{"formula": "NbBi3O7", "sg": "C2221", "xc": "DFT (r2SCAN)", "cell volume V (Z = 4) [Å³]": 654.7}
{"formula": "CaKPO4", "sg": "P21/c", "xc": "DFT (PBEsol)", "conventional cell volume (56 atoms) [Å³]": 939.0}
{"formula": "ordered CdS0.75Te0.25", "sg": "P3m1", "xc": "DFT (PBEsol)", "unit-cell volume [Å³]": 215.7, "number of atoms in the cell": 8}
{"formula": "Y3LiAl2", "sg": "P4/mmm", "xc": "DFT (r2SCAN)", "unit cell volume (Z = 1) [Å³]": 145.7}
{"formula": "Ta2Ru7Co", "sg": "P3m1", "xc": "DFT (r2SCAN)", "unit-cell volume (Z = 1) [Å³]": 141.6}
{"formula": "beta-tin", "xc": "DFT (PBE)", "volume of the unit cell [Å³]": 113.6, "number of atoms in the cell": 4, "volume per atom [Å³]": 28.41}
{"formula": "GaAl5As6", "sg": "C222", "xc": "GFN1-xTB (tight binding)", "volume of the unit cell [Å³]": 529.5, "number of formula units Z": 2}
{"formula": "cesium tin iodide (CsSnI3)", "sg": "Pnma", "xc": "AM05", "remark": "it relaxed far from the starting structure", "unit cell volume [Å³]": 939.4, "number of atoms in the cell": 20, "volume per atom [Å³]": 46.97}
{"formula": "open-framework silicon (Si24)", "xc": "CHGNet 0.3.0 (machine-learned potential)", "conventional cell volume (24 atoms) [Å³]": 532.0}
{"formula": "CrPtZnO3", "sg": "P3m1", "xc": "r²SCAN+U", "cell volume [Å³]": 68.52, "number of atoms in the cell": 6}
{"formula": "Mo2Sb2O11", "sg": "R32", "xc": "r²SCAN+rVV10", "unit cell volume (hexagonal axes, Z = 3) [Å³]": 643.5, "volume per atom [Å³]": 14.30}
{"formula": "Ga6PAs5", "sg": "R3", "xc": "hybrid DFT (HSE06)", "volume of the unit cell (hexagonal axes, Z = 3) [Å³]": 806.5}